Task: estimate the LDA result for NbRh in P4/mmm, #123.
Answer: average DOS within approximately ±0.2 eV of the Fermi level 0.796 states/eV per atom, mean Fermi velocity ⟨v_F⟩ 6.326 10⁵ m/s, VRH shear modulus G 93.40 GPa, Hill Young's modulus E_H 249.9 GPa, elastic stiffness coefficient c11 416.3 GPa and elastic stiffness coefficient c12 140.3 GPa